DFT results

r²SCAN predicts that a barium-on-strontium substitution (Ba_Sr) in SrCa₂Ga₂ [I4/mmm, tetragonal] (substituted fraction x = 1/5) has a lattice constant a of 4.931 Å, a lattice constant c of 12.94 Å, a mean distance from the doped site to its 16 nearest neighbours of 3.907 Å and a change in volume per atom of 1.194 %. r²SCAN gives BaCaLaSbO₆ [P1̄, triclinic] an electronic permittivity of 3.90, an ionic permittivity of 19.7, a refractive index of 1.98, a birefringence of 0.032, a reflectance below the gap of 0.107 and an electronic polarisability of 17.9 Å³ per formula unit. r²SCAN gives Ag₂MgGeTe₄ [I4̄2m, tetragonal] a net magnetic moment of 0.00 μB/atom. HSE06 gives holes in the valence band of Ba₅Si₈O₂₁ [C2/c, monoclinic] (remark: The holes are so heavy that they may hop rather than move in bands, which the calculation assumes) a highest power factor over relaxation time (300 K) of 0.41 ×10¹⁰ W/(m K² s), a highest power factor over relaxation time (600 K) of 0.61 ×10¹⁰ W/(m K² s) and a highest power factor over relaxation time (900 K) of 0.85 ×10¹⁰ W/(m K² s).